First-principles data

1. orthorhombic Ag3 Co4 Ru1 in #47: MACE-MPA-0 (machine-learned potential) shear modulus (Hill average) 60.45 GPa, Young's modulus (Hill average) 157.9 GPa, Poisson's ratio (Hill average) 0.306, longitudinal speed of sound in a polycrystal 4.696 km/s, transverse speed of sound in a polycrystal 2.483 km/s, elastic Debye temperature 343.0 K
2. TiNbC in R3m: SevenNet-l3i5 (machine-learned potential) shear modulus (Hill average) 60.14 GPa, Young's modulus (Hill average) 156.8 GPa, elastic constant C11 226.9 GPa, elastic constant C12 99.48 GPa, elastic constant C13 84.87 GPa, elastic constant C33 210.9 GPa
3. monoclinic Ag1 Al1 Se3 Zn1 in #8, Cm chemical order, 57% hetero-pairs: PET-OMAD-S (machine-learned potential) shear modulus (Hill average) 20.32 GPa, Young's modulus (Hill average) 54.64 GPa, highest zone-centre vibration of the computed cell 369.9 cm⁻¹, energy relative to the Cm order with 71% unlike pairs 10.09 meV/atom, Poisson's ratio (Hill average) 0.344, longitudinal speed of sound in a polycrystal 4.086 km/s
4. AuIn3P2Te2 in P-4m2: PBEsol shear modulus (Hill average) 20.35 GPa, Young's modulus (Hill average) 54.59 GPa, elastic constant C11 85.84 GPa, elastic constant C12 36.91 GPa, elastic constant C13 48.67 GPa, elastic constant C33 76.46 GPa
5. orthorhombic tristrontium diarsenide in #71: PET-OMat-S (machine-learned potential) shear modulus (Hill average) 9.99 GPa, Young's modulus (Hill average) 26.34 GPa, energy relative to the P-3m1 structure 72.13 meV/atom, Poisson's ratio (Hill average) 0.318, longitudinal speed of sound in a polycrystal 3.341 km/s, transverse speed of sound in a polycrystal 1.725 km/s
6. hexagonal Ag1 As2 Au1 Ca2 in #187: PET-MAD-S 1.6 (machine-learned potential) shear modulus (Hill average) 30.24 GPa, Young's modulus (Hill average) 77.81 GPa, elastic constant C11 133.2 GPa, elastic constant C12 66.29 GPa, elastic constant C13 26.86 GPa, elastic constant C33 77.21 GPa
7. monoclinic Ge1 Pt2 Ru2 Si3 in #6: MACE-MPA-0 (machine-learned potential) shear modulus (Hill average) 67.32 GPa, Young's modulus (Hill average) 179.2 GPa, Poisson's ratio (Hill average) 0.331, longitudinal speed of sound in a polycrystal 5.052 km/s, transverse speed of sound in a polycrystal 2.541 km/s, elastic Debye temperature 344.7 K
8. Ir3Pb4 in R-3m: MACE-MPA-0 (machine-learned potential) shear modulus (Hill average) 36.66 GPa, Young's modulus (Hill average) 99.29 GPa, elastic constant C11 144.1 GPa, elastic constant C12 88.95 GPa, elastic constant C13 98.50 GPa, elastic constant C33 166.5 GPa
9. C5H5I3GaN in P21/c, on the lattice of C5H5Br3GaN: PET-MAD-S 1.6+D3(BJ) (machine-learned potential) shear modulus (Hill average) 7.87 GPa, Young's modulus (Hill average) 21.03 GPa, Poisson's ratio (Hill average) 0.336
10. orthorhombic Ge4 Sn1 in #74: GFN1-xTB (tight binding) shear modulus (Hill average) 27.10 GPa, Young's modulus (Hill average) 71.81 GPa, Poisson's ratio (Hill average) 0.325, Vickers hardness (empirical estimate) 4.092 GPa, longitudinal speed of sound in a polycrystal 4.449 km/s, transverse speed of sound in a polycrystal 2.266 km/s
11. orthorhombic Pb5 S3 Se2 in #71: PBEsol shear modulus (Hill average) 31.69 GPa, Young's modulus (Hill average) 80.28 GPa, Poisson's ratio (Hill average) 0.267, longitudinal speed of sound in a polycrystal 3.529 km/s, transverse speed of sound in a polycrystal 1.990 km/s
12. Sc3In3GaN7 in R3m: PET-OMAD-S (machine-learned potential) shear modulus (Hill average) 103.7 GPa, Young's modulus (Hill average) 263.2 GPa, elastic constant C11 349.7 GPa, elastic constant C12 135.6 GPa, elastic constant C13 97.31 GPa, elastic constant C33 353.4 GPa
13. tetragonal Co3 Ge2 Nb1 in #123: SevenNet-0 (machine-learned potential) shear modulus (Hill average) 8.55 GPa, Young's modulus (Hill average) 25.26 GPa, elastic constant C11 195.9 GPa, elastic constant C12 179.5 GPa, elastic constant C13 167.2 GPa, elastic constant C33 233.9 GPa
14. rhombohedral C4 Ti1 V1 Zr2 in #160: PET-MAD-S 1.6 (machine-learned potential) shear modulus (Hill average) 166.7 GPa, Young's modulus (Hill average) 402.5 GPa, elastic constant C11 450.4 GPa, elastic constant C12 128.7 GPa, elastic constant C13 119.5 GPa, elastic constant C33 426.2 GPa
15. tetragonal Cu3 Sc1 Y2 in #123: PET-OMAD-S (machine-learned potential) shear modulus (Hill average) 35.56 GPa, Young's modulus (Hill average) 92.55 GPa, elastic constant C11 115.4 GPa, elastic constant C12 58.48 GPa, elastic constant C13 57.55 GPa, elastic constant C33 120.9 GPa
16. ScNbRh4 in F-43m: PET-OMat-S (machine-learned potential) shear modulus (Hill average) 89.97 GPa, Young's modulus (Hill average) 234.9 GPa, elastic constant C11 291.5 GPa, elastic constant C12 156.2 GPa, elastic constant C44 108.9 GPa, Poisson's ratio (Hill average) 0.305